First-principles data

According to r2SCAN, HfAuGa2 (P4/mmm) has a second-order elastic constant C11 of 187 GPa, a second-order elastic constant C12 of 125 GPa, a second-order elastic constant C13 of 92.7 GPa, a second-order elastic constant C33 of 195 GPa, a second-order elastic constant C44 of 58.4 GPa and a second-order elastic constant C66 of 66.2 GPa.